PBEsol+DMFT run on CoIr3Si2 in Pmc2_1, (1 1 0) face, 6.9 Å thick film finished: Sommerfeld coefficient = 23.796 mJ/(mol K²)